DFT results

HSE06+D3 predicts that Th3N4 [R-3m] has a cell volume V (hexagonal axes) of 341.7 Å³, a number of formula units Z of 3 and a volume per atom of 16.27 Å³. r2SCAN predicts that PdGa5 [P-62m] has a cell volume V of 99.72 Å³ and a number of formula units Z of 1. HSE06+D3 predicts that SBr [Aea2] has a cell volume V of 535.1 Å³, a number of atoms in the cell of 16 and a volume per atom of 33.44 Å³. PBEsol gives CoRhNi2Cu2 [Pmm2] a cell volume V (Z = 1) of 68.02 Å³.